{"compound": "MnNbO₄", "space_group": "C2/m, monoclinic", "system": "at 600 K", "method": "r2SCAN+U", "κ_L,a [W/m·K]": 4.6, "lattice thermal conductivity κ_l in the b direction [W/m·K]": 5.0, "lattice thermal conductivity along [001] [W/m·K]": 2.6}
{"compound": "BaInN", "space_group": "C2/m, monoclinic", "method": "r2SCAN+rVV10", "magnetization M [μB/atom]": 0.00}